DFT results

compound & space group & system & functional & remark & result \\
\hline
Sc-Pt-Zn compound ScPt$_6$Zn & P4/mmm, #123 & - & PET-OMat-S (machine-learned potential) & - & V/N 15.6 Å³ per atom \\
B$_6$Sb$_5$P & P31m, #157 & - & r2SCAN & - & calculated band gap E$_g$ 0.94 eV \\
Li2Si2O5 & Aem2 & - & r2SCAN & - & bulk modulus B$_0$ 72 GPa \\
CdMnGeCl6 & P42nm & - & r2SCAN+U+rVV10 & - & mean Cd Bader volume 15.9 Å³; mean Mn Bader volume 11.4 Å³; mean Ge Bader volume 16.3 Å³; mean Cl Bader volume 29.4 Å³ \\
ordered Mo$_{0.5}$W$_{0.5}$TlO$_4$ & Cmmm, #65 & - & rMS-RPBEl & doubtful: it includes the strain energy of another functional's geometry & energy relative to the Immm ordering 1.721 meV per atom \\
Li3BN2 & P21/c & - & r2SCAN & - & vibrational Helmholtz free energy at 50 K 93 meV per atom; vibrational Helmholtz free energy at 100 K 93 meV per atom; vibrational Helmholtz free energy at 200 K 88 meV per atom; vibrational Helmholtz free energy at 298 K 77 meV per atom; vibrational Helmholtz free energy at 600 K 11 meV per atom; vibrational Helmholtz free energy at 1000 K -128 meV per atom \\
Hg$_3$TaSe$_2$F$_6$ & C2/m, #12 & - & r2SCAN+rVV10 shifted to the HSE06 gap & - & refractive index in the long-wavelength limit 2.47; electronic dielectric constant 6.12; refractive index at a wavelength of 589 nm 2.31; zero-frequency electronic birefringence Δn(0) 0.414; optical anisotropy Δn (589 nm) 0.391; direct-transition absorption onset at α = 1 × 10⁴ cm⁻¹ 0.95 eV \\
Ca2WO5 & C2 & at 300 K & r2SCAN & - & phonon frequency at 50% of cumulative κ$_{lat}$ (grain size 100 nm) 70 cm^-1; phonon frequency at 90% of cumulative κ$_{lat}$ (grain size 100 nm) 334 cm^-1 \\